Calculated properties

When tetragonal BeCdTe<sub>2</sub> (I-42d, No. 122) is calculated with r2SCAN meta-GGA, the magnetic moment per formula unit is 0.00 μB.
We ran r2SCAN meta-GGA on orthorhombic FeGa<sub>2</sub>In<sub>2</sub>Ru (Amm2, No. 38) (remark: another spin order may be lower) and found that its magnetic moment is 1.88 μB/formula unit.